Simulation summary

Task: estimate the r2SCAN result for CuMg(CO3)2 (P-1).
Answer: cell volume (10 atoms) 93.50 Å³